Computed values

[r²SCAN] Ag4SnP10 in R3m, 119Sn Mössbauer spectroscopy: Sn Mössbauer shift δ (w.r.t. CaSnO3 or SnO2) = 2.23 mm/s, QS(Sn) = 0.97 mm/s, electric field gradient V_zz at Sn = -11.8 ×10²¹ V/m², η_Q(Sn) = 0.00
[r²SCAN] Rh2NiSn in I4/mmm, 119Sn Mössbauer spectroscopy: Sn Mössbauer shift δ (w.r.t. CaSnO3 or SnO2) = 1.32 mm/s, QS(Sn) = 0.34 mm/s, electric field gradient V_zz at Sn = -4.16 ×10²¹ V/m², η_Q(Sn) = 0.00
[r²SCAN] CoPa2SnO8 in Cmmm, 119Sn Mössbauer spectroscopy: Sn Mössbauer shift δ (w.r.t. CaSnO3 or SnO2) = 0.14 mm/s, QS(Sn) = -0.57 mm/s, electric field gradient V_zz at Sn = 6.31 ×10²¹ V/m², η_Q(Sn) = 0.74
[r²SCAN] Sr2Zn2Sn in C2/m, 119Sn Mössbauer spectroscopy: Sn Mössbauer shift δ (w.r.t. CaSnO3 or SnO2) = 1.88 mm/s, QS(Sn) = 0.11 mm/s, electric field gradient V_zz at Sn = -1.17 ×10²¹ V/m², η_Q(Sn) = 0.80
[r²SCAN] Mg2Au8Sn in Immm, 119Sn Mössbauer spectroscopy: Sn Mössbauer shift δ (w.r.t. CaSnO3 or SnO2) = 1.77 mm/s, QS(Sn) = -1.23 mm/s, electric field gradient V_zz at Sn = 14.6 ×10²¹ V/m², η_Q(Sn) = 0.32